Crystal & Symmetry & Functional & Result \\
\hline
monoclinic Be$_4$SiN$_4$ & P2/m & r²SCAN & volume of the unit cell (Z = 1) 64.35 Å³ \\
orthorhombic Zn$_2$InNO$_2$ & Cmc2$_1$ & r2SCAN+rVV10 & volume of the unit cell (24 atoms) 310.2 Å³ \\
tetragonal sodium magnesium antimonide (NaMgSb) & P4/nmm & GGA-PBE & volume of the unit cell 167.0 Å³; number of atoms in the cell 6 \\
tetragonal Cr-Ni-Rh compound Cr$_2$NiRh$_9$ & P4/mmm & r²SCAN & volume of the unit cell (12 atoms) 160.8 Å³; volume per atom 13.40 Å³ \\
rhombohedral calcium tin telluride (CaSn$_2$Te$_4$) & R$\bar{3}$m & r2SCAN+rVV10 & volume of the unit cell (hexagonal axes, Z = 3) 673.0 Å³; volume per atom 32.05 Å³ \\
tetragonal CsSnI$_2$Cl & P4/mmm & GGA-PBEsol & volume of the unit cell 210.8 Å³; number of formula units Z 1 \\
tetragonal calcium molybdenum oxide (Ca$_2$MoO$_4$) & I4/mmm & PET-OMat-S (machine-learned potential) & volume of the unit cell 192.6 Å³; number of formula units Z 2 \\
rhombohedral Pb$_3$Hg$_4$STe$_6$ & R3m & PET-OMAD-S (machine-learned potential) & volume of the unit cell (hexagonal axes, 42 atoms) 1583 Å³ \\
cubic barium scandium zirconium oxide (Ba$_2$ScZrO$_6$) & Fm$\bar{3}$m & DFT-LDA & volume of the unit cell 562.7 Å³; number of atoms in the cell 40; volume per atom 14.07 Å³ \\
trigonal Ge$_2$Si$_9$C & P3m1 & rev-vdW-DF2 & volume of the unit cell (Z = 1) 231.7 Å³ \\
zinc blende cadmium(II) selenide & F$\bar{4}$3m & Stillinger-Weber (force field) & volume of the unit cell 221.4 Å³; number of formula units Z 4 \\
hexagonal close-packed elemental lead & - & r²SCAN & volume of the unit cell 61.92 Å³; number of atoms in the cell 2 \\
orthorhombic Sr-Y-Ga compound SrYGa$_3$ & Cmcm & r²SCAN & volume of the unit cell 493.8 Å³; number of formula units Z 4 \\
trigonal potassium lithium magnesium telluride (KLiMgTe$_2$) & P3m1 & LAK & volume of the unit cell 160.9 Å³; number of formula units Z 1 \\
Mo2Sn3Sb & Fmm2 & BEEF-vdW & volume of the unit cell (Z = 4) 511.1 Å³; volume per atom 21.30 Å³ \\
monoclinic tantalum hafnium chromium nitride (Ta$_2$Hf$_3$CrN$_6$) & C2/m & BEEF-vdW & volume of the unit cell 268.1 Å³; number of atoms in the cell 24 \\